{"formula": "Y2Ti3O9", "sg": "Cc", "case": "temperature: 300", "xc": "PET-MAD, anharmonic (SCPH), static frequency at 300 K, on a structure that the potential relaxed and DFT didn't", "static frequency of the lowest optical mode at Γ at 300 K by SCPH in a learned potential [cm⁻¹]": 51}
{"formula": "CaCuBr3", "sg": "R-3c", "case": "temperature: 300", "xc": "PET-OMAD, anharmonic (SCPH), static frequency at 300 K (on a structure that the potential relaxed and DFT didn't)", "static frequency of the lowest optical mode at Γ at 300 K by SCPH in a learned potential [cm⁻¹]": 24}